DFT results

Ba3S2Se (space group P-3m1) by PBEsol -> density 4.682 g/cm³, mean distance to the nearest neighbour 3.189 Å, lattice constant a 4.526 Å, lattice constant c 11.10 Å, mean distance from the Ba site to its 6 nearest neighbours 3.202 Å
SnAl4Ag3Sr2 (space group P-4m2) by r²SCAN -> states at Fermi level with spin-orbit coupling 0.38 per eV per atom